crystal & space group & theory & result & lab value \\
\hline
TiPd2Au2 & C2/m & r²SCAN & shear modulus 58.1 GPa; Young's modulus 157 GPa; Poisson ratio 0.35; density 13.7 g/cm³; hydrostatic bulk modulus 176 GPa; universal anisotropy index 0.92 & - \\
LaRh$_{2}$Si & Cmcm & r²SCAN & shear modulus 50.2 GPa; Young's modulus 134 GPa; Poisson ratio 0.34; density 8.22 g/cm³; hydrostatic bulk modulus 139 GPa; universal anisotropy index 0.34 & - \\
SrAgRhF$_{6}$ & P312 & r²SCAN & shear modulus 15.4 GPa; Young's modulus 42.5 GPa; Poisson ratio 0.38; density 4.78 g/cm³; hydrostatic bulk modulus 55.5 GPa; universal anisotropy index 1.6 & - \\
Sr$_{2}$Hf$_{3}$O$_{8}$ & C2/m & r²SCAN & shear modulus 51.2 GPa; Young's modulus 134 GPa; Poisson ratio 0.31; density 7.07 g/cm³; hydrostatic bulk modulus 115 GPa; universal anisotropy index 0.73 & - \\
Tl$_{3}$BO$_{3}$ & P6$_{3}$/m & r2SCAN+rVV10 & shear modulus 14 GPa; Young's modulus 36 GPa & - \\
Li$_{5}$Cu$_{2}$Ni$_{3}$O$_{10}$ & P$\bar{1}$ & r²SCAN & shear modulus 86 GPa; Young's modulus 214 GPa & - \\
Ba$_{16}$NiGe$_{16}$Si$_{15}$ & R3 & r²SCAN & shear modulus 30 GPa; Young's modulus 76 GPa & - \\
FeCo$_{10}$B$_{3}$ & Fm$\bar{3}$m & r²SCAN & shear modulus 85 GPa; Young's modulus 226 GPa & - \\
Ca$_{5}$Sn$_{3}$H & I4/mcm & r²SCAN & shear modulus 26 GPa; Young's modulus 63 GPa & - \\
Sc$_{4}$BiSb$_{2}$Te & P2/m & r2SCAN+rVV10 & shear modulus 42.4 GPa; Young's modulus 106 GPa; Poisson ratio 0.25; density 6.18 g/cm³; hydrostatic bulk modulus 70.3 GPa; universal anisotropy index 0.94 & - \\
RaTi$_{2}$Sb$_{2}$ & I4/mmm & r²SCAN & shear modulus 24 GPa; Young's modulus 61 GPa & - \\
Y$_{2}$Sc$_{4}$O$_{9}$ & P6$_{3}$cm & r²SCAN & shear modulus 75 GPa; Young's modulus 194 GPa & - \\
Ag2BiO3 & Pnn2 & r²SCAN & shear modulus 12.7 GPa; Young's modulus 36.5 GPa; Poisson ratio 0.44; density 8.60 g/cm³; hydrostatic bulk modulus 105 GPa; universal anisotropy index 6.3 & - \\
D019 WCo$_{3}$ & P6$_{3}$/mmc & r²SCAN & shear modulus 133 GPa; Young's modulus 340 GPa & - \\
ScZr$_{6}$N$_{8}$ & Fm$\bar{3}$m & r²SCAN & shear modulus 169 GPa; Young's modulus 411 GPa; Poisson ratio 0.21; density 6.25 g/cm³; hydrostatic bulk modulus 239 GPa; universal anisotropy index 0.07 & - \\
ordered ZnGa$_{2.5}$Al$_{0.5}$ & Immm & r²SCAN & shear modulus 9.2 GPa; Young's modulus 26.4 GPa; Poisson ratio 0.43; density 6.35 g/cm³; hydrostatic bulk modulus 66.3 GPa; universal anisotropy index 1.7 & - \\
O1-NiO$_{2}$ & - & r2SCAN+U+rVV10 & shear modulus 53.9 GPa; Young's modulus 133 GPa; Poisson ratio 0.24; density 5.21 g/cm³; hydrostatic bulk modulus 43.3 GPa; universal anisotropy index 14 & - \\
hexagonal Laves phase MgCo$_{2}$ & - & r²SCAN & shear modulus 55 GPa; Young's modulus 143 GPa & - \\
ordered BaZr$_{0.75}$Ti$_{0.25}$O$_{3}$ & P4/mmm & r²SCAN & shear modulus 104 GPa; Young's modulus 258 GPa; Poisson ratio 0.24; density 6.14 g/cm³; hydrostatic bulk modulus 166 GPa; universal anisotropy index 0.03 & - \\
KTaSiS$_{5}$ & P$\bar{1}$ & r²SCAN & shear modulus 12.7 GPa; Young's modulus 31.8 GPa; Poisson ratio 0.25; density 3.46 g/cm³; hydrostatic bulk modulus 17.1 GPa; universal anisotropy index 3.8 & - \\
NbVPd$_{6}$ & P4/mmm & r²SCAN & shear modulus 89.7 GPa; Young's modulus 233 GPa; Poisson ratio 0.30; density 10.8 g/cm³; hydrostatic bulk modulus 191 GPa; universal anisotropy index 0.41 & - \\
Y4Ga12Al & Im-3m & r²SCAN & shear modulus 25.1 GPa; Young's modulus 67.8 GPa; Poisson ratio 0.35; density 6.24 g/cm³; hydrostatic bulk modulus 76.6 GPa; universal anisotropy index 0.84 & - \\
Ti$_{6}$SiBi$_{2}$ & P$\bar{6}$2m & r²SCAN & shear modulus 53.5 GPa; Young's modulus 138 GPa; Poisson ratio 0.29; density 7.26 g/cm³; hydrostatic bulk modulus 107 GPa; universal anisotropy index 0.11 & - \\
Fe$_{3}$Al & P4/mmm & r²SCAN & shear modulus 45.0 GPa; Young's modulus 123 GPa; Poisson ratio 0.36; density 6.61 g/cm³; hydrostatic bulk modulus 151 GPa; universal anisotropy index 29 & Fe3Al (Fm-3m): Young's modulus 141 GPa, density 6.72 g/cm³, bulk modulus 136 GPa (298 K, isothermal) \\